the Ba-Pd-Bi compound BaPd₂Bi₂ in No. 129 was studied in r2SCAN+rVV10, where its volume of the conventional unit cell (10 atoms) equals 260.5 Å³.
Within PET-MAD-S 1.6 (machine-learned potential), CuCd₂GaSe₄ (copper cadmium gallium selenide) in No. 82 is found to have a volume of the conventional unit cell of 401.5 Å³ and a number of atoms in the cell of 16.